Simulation summary

[HISS] Ti2As [I4/mmm] (remark: without LO-TO splitting): ω_max(Γ) = 411 cm-1
[DFT (r2SCAN)] hexagonal Nb4ZnC2As [P-6m2]: CIE L* = 76, colour parameter a* = 2, b* = 1, C* = 2
[DFT (r2SCAN)] rhombohedral Rh3Zn2Ge2 [R-3m]: occupation n_4p per Ge atom = 2.8, occupied Ge 4p band center relative to the Fermi level = -4.29 eV
[DFT (r2SCAN)] tetragonal Ti4CrZn3 [P4/mmm]: ⟨V_Bader⟩(Ti) = 11.8 Å^3, ⟨V_Bader⟩(Cr) = 17.4 Å^3, ⟨V_Bader⟩(Zn) = 18.9 Å^3
[DFT (r2SCAN)] Ag4Zn2Sn [I4/mmm]: density of states at the Fermi level with spin-orbit coupling = 0.29 per eV per atom
[DFT (r2SCAN)] TlMgZnBO3Br2 [R3]: average volume per atom = 23 Å³/atom
[DFT (r2SCAN)] cubic HfZn [Pm-3m]: magnetic moment per atom = 0.0 μB/atom
[r²SCAN with HSE06 band edges] tetragonal Sr2CaBN3 [P4/mmm], V_{Sr}, under the most favorable growth conditions for the defect (remark: further charges may be stable): defect formation energy at the valence band maximum (q = -1) = 3.54 eV, defect formation energy at the valence band maximum (q = -2) = 3.78 eV
[r²SCAN+SOC] cubic Mn2WGa [Fm-3m]: μ_orb of Mn (spins ∥ a) = 0.017 μ_B, μ_orb of W (spins ∥ a) = -0.033 μ_B, μ_orb of Ga (spins ∥ a) = 0.002 μ_B
[DFT (r2SCAN)] tetragonal RuIn3 [P42/mnm]: conduction-band Fröhlich electron–phonon coupling constant = 0.386, electron polaron stabilization energy = 9.1 meV, electron effective mass including polaronic renormalisation = 0.78 m_0, hole–LO-phonon Fröhlich coupling αh = 0.305, E_bind of the hole polaron = 7.2 meV, hole polaron effective mass = 0.44 m_0
[DFT (r2SCAN)] orthorhombic KAlTe2 [Cccm]: total-energy difference E − E_C2/c = 32.47 meV per atom, hole effective mass mh* harmonically averaged over directions = 1.013 m_0
[DFT (r2SCAN)] hexagonal La3BeInS7 [P63]: modulus of the beryllium nuclear quadrupole coupling e²Qq/h = 0.108 MHz, max. NQR freq. (Be) = 0.054 MHz, principal EFG component Vzz at the In site = 0.71 ×10²¹ V/m², asymmetry parameter η of the In EFG tensor = 0.00, modulus of the indium nuclear quadrupole coupling e²Qq/h = 13.2 MHz, max. NQR freq. (In) = 2.21 MHz
[r²SCAN+U shifted to the HSE06 gap] orthorhombic Mn2CrNpO8 [Cmm2]: refractive index for 589 nm light polarised parallel to the a-axis = 2.90, refractive index for 589 nm light polarised parallel to the b-axis = 2.73, index of refraction along c at a wavelength of 589 nm = 2.46
[DFT (r2SCAN)] RbCuO [I4/mmm]: n-type DOS effective mass = 0.68 m_0, effective density of states for electrons at T = 300 K = 1.4e+19 per cm³, ΔE to next CB = 0.58 eV, hole effective mass mh* = 8.2 m_0, hole DOS effective mass = 13 m_0, Nv at 300 K = 1.2e+21 per cm³
[DFT-PBEsol] orthorhombic Zr3MoSi2 [Pmc21], V_{Zr}^0 (site 3 of 3), 24-atom host supercell: mean density of states in a window of roughly ±0.4 eV centred on EF = 0.775 states/eV per atom
[hybrid DFT (HSE06)] monoclinic BiPO4 [P21/m], F_{O}, on the 2e position, fractional coordinates 0.37, 0.25, 0.6: (1+/1-) transition level above the valence band = 4.03 eV, (1+/1-) transition level below the conduction band = 1.26 eV